- ZnCuIrMg [Pmmm, orthorhombic]: DFT-r2SCAN quadrupole coupling size (Cu) 33.0 MHz, highest NQR line (Cu) 16.5 MHz, field gradient Vzz (Zn) 6.06 ×10²¹ V/m², field gradient's asymmetry (Zn) 0.04, quadrupole coupling size (Zn) 17.9 MHz, highest NQR line (Zn) 5.36 MHz
- CaO₂ [C2/c, monoclinic], F-on-O substitution: r²SCAN with HSE06 band edges zero phonon line (electron capture at charge 0) 3.46 eV, relaxation energy (electron capture at charge 0) 1.35 eV, mean phonon energy (electron capture at charge 0) 49 meV, lower bound on the Huang Rhys factor (electron capture at charge 0) 27.6, classical barrier to nonradiative capture (electron capture at charge 0) 0.83 eV, emission peak if radiative (electron capture at charge 0) 2.11 eV
- α-Si₃N₄ [P31c, trigonal], Cr interstitial defect: r²SCAN with HSE06 band edges (remark: further charges may be stable) emission width at 300 K (electron capture at charge +2) 0.66 eV
- NbPtAu [Cmcm]: DFT-r2SCAN reflectance (450 nm) 51 %, reflectance (550 nm) 51 %, reflectance (633 nm) 57 %, reflectance (650 nm) 58 %